Simulation summary

Task: estimate the r2SCAN with HSE06 band edges result for Cs vacancy in CsNa8B21O36 (space group I-4) (remark: further charges may be stable).
Answer: zero phonon line (electron capture at charge 0) 4.43 eV, relaxation energy (electron capture at charge 0) 1.67 eV, mean phonon energy (electron capture at charge 0) 115 meV, classical barrier to nonradiative capture (electron capture at charge 0) 1.14 eV, emission peak if radiative (electron capture at charge 0) 2.76 eV and emission width at 300 K (electron capture at charge 0) 1.04 eV

Task: estimate the r2SCAN+rVV10 with HSE06 band edges result for a Sb atom occupying a Ge lattice site in tetragonal CuInGeSe$_{4}$ (space group I-4, #82).
Answer: zero phonon line (hole capture at charge -1) 0.90 eV, relaxation energy (hole capture at charge -1) 0.30 eV, mean phonon energy (hole capture at charge -1) 12 meV, lower bound on the Huang Rhys factor (hole capture at charge -1) 25.2, classical barrier to nonradiative capture (hole capture at charge -1) 0.31 eV and emission peak if radiative (hole capture at charge -1) 0.60 eV

Task: estimate the r2SCAN+rVV10 with HSE06 band edges result for the Se self-interstitial in monoclinic AgBi$_{2}$Se$_{3}$Cl (space group P2$_{1}$/m, #11) (remark: further charges may be stable).
Answer: zero phonon line (hole capture at charge +1) 0.69 eV and relaxation energy (hole capture at charge +1) 0.38 eV

Task: estimate the r2SCAN with HSE06 band edges result for a Si atom occupying an As lattice site in monoclinic SrZn$_{2}$(AsO$_{4}$)$_{2}$ (space group P2$_{1}$/c, #14) (site 4e at 0.06 0.08 0.75) (remark: further charges may be stable).
Answer: zero phonon line (electron capture at charge 0) 3.04 eV, relaxation energy (electron capture at charge 0) 1.29 eV, mean phonon energy (electron capture at charge 0) 61 meV, lower bound on the Huang Rhys factor (electron capture at charge 0) 21.1, classical barrier to nonradiative capture (electron capture at charge 0) 0.59 eV and emission peak if radiative (electron capture at charge 0) 1.74 eV